{"formula": "LiBaIrF₆", "sg": "P2₁/c", "xc": "HSE", "ω of the strongest Raman mode in HSE06 [cm^-1]": 586, "HSE06 Raman efficiency of the most intense line above 50 cm⁻¹ [10⁻⁹ per cm and steradian]": 21.1, "HSE06 Raman efficiency summed over all non-longitudinal modes above 50 cm⁻¹ [10⁻⁹ per cm and steradian]": 115.3, "area of the most intense Raman band as a percentage of the total spectral area (HSE06) [%]": 18, "HSE06 maximum zone-center phonon frequency without the non-analytical term correction [cm^-1]": 609}